Calculated properties

* Tl2Se2O7 [C2/c]: r2SCAN+rVV10 magnetic moment 0.00 μB per formula unit